At the r2SCAN meta-GGA level, Ni7Pd2As2 (P-1) shows a nearest-neighbour Ni–As distance of 2.29 Å, a nearest-neighbour Ni–Ni distance of 2.46 Å and a nearest-neighbour Pd–As distance of 2.50 Å.

At the r2SCAN + SOC level, ThTi2O6 (C2/c) shows a valence-band spin splitting of 0.00 meV, a linear-in-k valence-band spin-splitting parameter of 0.00 eV Å, a conduction-band spin splitting Δ_c of 0.00 meV and a linear spin-splitting coefficient of the conduction band of 0.00 eV Å.

At the r2SCAN+rVV10 level, FrTl5Cl6 (C2/m) shows an EFG V_zz (Fr) of -8.69 ×10²¹ V/m² and a (V_xx − V_yy)/V_zz at the Fr site of 0.42.

At the r2SCAN meta-GGA level, MgNiIn4 (I4/mcm) shows a worst-axis resistivity scaling figure of merit ρ_0 × λ of 19.4 ×10⁻¹⁶ Ω m².

According to r2SCAN meta-GGA, MnAl2 (Cmcm) has a width of the photon-energy range with hyperbolic dispersion of 0.00 eV and a mean interband ε″ (800–2500 nm) of 41.

According to r2SCAN with HSE06 band edges, an O self-interstitial in Zn2SnO4 (Cmmm) (remark: further charges may be stable) has a transition level ε(0/2-) measured from the VBM of 2.26 eV and a transition level ε(0/2-) measured down from the CBM of 0.23 eV.

At the r2SCAN meta-GGA level, NaPuAs2O7 (P1) shows a theoretical VBM–CBM gap of 1.64 eV.

At the rVV10 level, TaWSe2Te2 (P-6m2) shows a ΔE_f of -0.28 eV per atom.

At the r2SCAN meta-GGA level, Ti5AlPb2 (I4/mcm) shows a Ti 3d electron count per atom (filled states) of 2.9, a titanium 3d band centre (filled states only, Fermi level at zero) of -1.30 eV, an Al 3p electron count per atom (filled states) of 2.6, an aluminum 3p band centre (filled states only, Fermi level at zero) of -2.62 eV, a Pb 6s electron count per atom (filled states) of 1.5 and a lead 6s band centre (filled states only, Fermi level at zero) of -9.53 eV.

At the r2SCAN meta-GGA level, Sc4Ni2PdAu (R-3m) shows a Fermi-level DOS including spin-orbit effects of 0.61 per eV per atom.

At the DFT-LDA level, a neutral Mo monovacancy (site 3 of 3) in Ta6Mo5Co (Immm) (supercell of 24 atoms) shows a density of states N(E) averaged over approximately E_F ± 0.4 eV of 0.733 states/eV per atom.

According to r2SCAN+rVV10 with HSE06 band edges, P63/mmc BaNiO3(10-10) on R-3m Al4C3(0001) has a VBM of BaNiO3 relative to Al4C3 of -1.97 eV and a CBM of BaNiO3 relative to Al4C3 of -0.91 eV.

According to r2SCAN+rVV10, Ir(111) on CaMoO4(001) (scheelite structure) has an interface spacing of 2.12 Å.

At the r2SCAN meta-GGA level, CaIr2GaAs (P4/nmm) shows a L* value of 75, an a* (CIELAB colour) of 3, a b* (CIELAB color) of -3 and a C*_ab of 4.

At the r2SCAN meta-GGA level, Co2GaSe4 (Fd-3m) shows a shear elastic modulus of 39.0 GPa, an E of 102 GPa, a Poisson coefficient of 0.31, a calculated density of 6.30 g/cm^3, an inverse volume compressibility of 89.5 GPa and an elastic anisotropy index Aᵁ of 0.93.

At the r2SCAN meta-GGA level, CrMn4Ru (C2) shows a ΔE_f of 0.14 eV per atom.